With HSE06, we obtain for barium tungsten oxide (BaWO4) in P4/nbm a unit cell volume (Z = 2) of 203.8 Å³.
With PBEsol, we obtain for ZrTiCu in Imma a volume of the unit cell of 199.1 Å³ and a number of formula units Z of 4.
With r2SCAN+rVV10, we obtain for Sr2CuCl6 in P21/c a unit cell volume (18 atoms) of 437.9 Å³ and a volume per atom of 24.33 Å³.
Calculations on Sc3RuGa3Ge2 in P-62m with LDA yield a cell volume (9 atoms) of 148.6 Å³.
Calculations on HfZrV2Si4 in Pmm2 with PET-OMat-S (machine-learned potential) yield a cell volume of 125.7 Å³ and a number of formula units Z of 1.
Calculations on PtSbTe in Pmn21 with r²SCAN yield a cell volume (6 atoms) of 150.5 Å³.
With LDA, we obtain for SrRuIrAs2 in I-4m2 a conventional cell volume of 191.7 Å³ and a number of atoms in the cell of 10.
With r²SCAN, we obtain for Ir2CuPd in F222 a cell volume of 219.3 Å³ and a number of formula units Z of 4.
With r²SCAN, we obtain for Na3MgYSe4 in P-43m a volume of the unit cell of 256.8 Å³, a number of atoms in the cell of 9 and a volume per atom of 28.53 Å³.
Calculations on FeV2S6 in C2/m with rev-vdW-DF2 yield a unit cell volume of 301.8 Å³ and a number of atoms in the cell of 18.
Calculations on tantalum diantimonide (TaSb2) in I4/mmm with PBEsol yield a unit-cell volume of 125.6 Å³ and a number of atoms in the cell of 6.
Calculations on Lu2CuGa8 in P4/mmm with PET-OMat-S (machine-learned potential) yield a cell volume V of 201.6 Å³, a number of atoms in the cell of 11 and a volume per atom of 18.32 Å³.
Calculations on Rb2MnGaN4 in P2/c with r²SCAN yield a volume of the unit cell (Z = 2) of 301.0 Å³.
Calculations on ScInSn in Cmcm with r²SCAN yield a cell volume of 279.1 Å³ and a number of atoms in the cell of 12.
With MACE-MPA-0 (machine-learned potential), we obtain for Au6In5 in C2/m a unit-cell volume (22 atoms) of 483.5 Å³ and a volume per atom of 21.98 Å³.
Calculations on gamma-molybdenum monocarbide in P-6m2 with r2SCANh yield a volume of the conventional unit cell of 20.48 Å³, a number of formula units Z of 1 and a volume per atom of 10.24 Å³.
Calculations on hexagonal Mn5Si3 with r²SCAN yield a conventional cell volume (Z = 2) of 202.2 Å³.
Calculations on body-centered cubic vanadium metal with SCAN yield a cell volume V of 26.32 Å³ and a number of atoms in the cell of 2.
Calculations on MgZn3O4 in P3m1 with PBE yield a unit cell volume of 99.20 Å³ and a number of formula units Z of 1.
Calculations on Au6InSn2 in C2/m with PBEsol yield a unit-cell volume of 353.7 Å³, a number of atoms in the cell of 18 and a volume per atom of 19.65 Å³.
Calculations on Ca3SbAs in R-3 with r2SCAN+rVV10 yield a unit cell volume (hexagonal axes) of 1012 Å³ and a number of formula units Z of 6.
With PBE+U, we obtain for Sm3Cr5GeO14 in P3 a volume of the unit cell (Z = 1) of 296.5 Å³.
With r2SCAN+U, we obtain for VB2O4 in P21/c a cell volume V of 468.2 Å³, a number of atoms in the cell of 56 and a volume per atom of 8.360 Å³.
Calculations on ScIr2NiB in P4/mmm with vdW-DF3-opt2 yield a unit-cell volume (5 atoms) of 66.19 Å³.